According to GGA-PBEsol, Al1 Ga1 N3 Sc1 (space group I4mm) has a hole effective mass (harmonic mean over directions) of 0.311 m_e, a Hill shear modulus of 155.7 GPa, a modulus of elasticity (Hill average) of 378.9 GPa, a single-crystal elastic constant C11 of 446.4 GPa and a single-crystal elastic constant C12 of 51.36 GPa.
According to GGA-PBE, B2 N1 P1 (space group Pmc21) has a hole effective mass (harmonic mean over directions) of 0.311 m_e.
At the GGA-PBEsol level, Ba1 O6 Sr1 Ti1 Zr1 (space group F-43m) (remark: doubtful) shows a hole effective mass (harmonic mean over directions) of 1.160 m_e.
At the GGA-PBEsol level, Mg2SiO4 (space group Fd-3m) (at 7.5 GPa) (remark: doubtful) shows a hole effective mass (harmonic mean over directions) of 2.867 m_e.
At the GGA-PBE level, strontium indium sulfide (space group Cccm) (+4.5% shear deformation between [010] and [100]) shows a hole effective mass (harmonic mean over directions) of 0.902 m_e, an E_strained − E_unstrained of 2.788 meV atom⁻¹ and a tangential stress of 0.741 GPa.
At the GGA-PBE level, ordered In0.5Al0.5P (space group P-4m2) (under biaxial strain of +1.6% in the (100) plane) shows a hole effective mass (harmonic mean over directions) of 0.249 m_e.
According to GGA-PBEsol, K3P (space group Fm-3m) (remark: doubtful) has a hole effective mass (harmonic mean over directions) of 1.141 m_e.
At the GGA-PBEsol level, B1 Ga1 N1 P1 (space group P3m1) shows a hole effective mass (harmonic mean over directions) of 0.393 m_e, a Hill shear modulus of 119.2 GPa, a modulus of elasticity (Hill average) of 288.9 GPa, a single-crystal elastic constant C11 of 352.2 GPa and a single-crystal elastic constant C12 of 79.92 GPa.
According to AM05, Ca1 Mg4 Sb4 Sr1 (space group C2/m) has a hole effective mass (harmonic mean over directions) of 0.206 m_e, a maximum zone-centre phonon frequency ω_max of the modelled cell of 286.3 cm^-1 and an energy of mixing ΔE_mix (reference states: CaMg2Sb2 and SrMg2Sb2, both in space group P-3m1) of 3.823 meV atom⁻¹.
At the optB88-vdW level, ordered InCl0.75Br0.25 (space group P4/mmm) (external pressure of 1.5 GPa) (remark: doubtful) shows a hole effective mass (harmonic mean over directions) of 0.240 m_e.
At the PBE+D3(BJ) level, Mo1 S6 Se2 W3 (space group Cm) (ε_[001] = -0.8%, uniaxial) shows a hole effective mass (harmonic mean over directions) of 0.729 m_e, an E_strained − E_unstrained of 0.861 meV atom⁻¹ and a σ_uniaxial (tensile > 0) of -1.826 GPa.
According to GGA-PBEsol, antifluorite Rb2Se (space group Fm-3m) (at 0.5 GPa) (remark: doubtful) has a hole effective mass (harmonic mean over directions) of 2.253 m_e.